First-principles data

Si5C4Ge [No. 160] was studied in GGA-PBEsol, where its unit cell volume (hexagonal axes, 30 atoms) equals 358.3 Å³.

Within r²SCAN, BaFe2P4 [I4/mmm] is found to have a volume of the conventional unit cell (14 atoms) of 249.2 Å³.

CaPbSn2Te2S2 [Imma] was studied in GGA-PBEsol, where its unit-cell volume equals 911.0 Å³, its number of atoms in the cell equals 32 and its volume per atom equals 28.47 Å³.

PdAg [No. 187] was studied in PET-OMat-S (machine-learned potential), where its volume of the conventional unit cell equals 32.88 Å³ and its number of atoms in the cell equals 2.